formula & space group & system & method & calculated bandgap [eV] \\
\hline
BiAsTeSe2 & #160 & - & HSE & 0.7 \\
SnRh2Ti & #139 & (100) facet, slab thickness = 6.1 Å & GGA-PBEsol & 0.0 \\